Calculated properties

When Zn₂MgN₂ (space group P3̄m1) (wavelength: 470, thickness: 500, diameter: 20, bias: 1.2, gap: HSE06, bands: semilocal) is calculated with HSE06, without spin-orbit coupling, the computed band gap energy E_g of the photodiode material is 1.46 eV.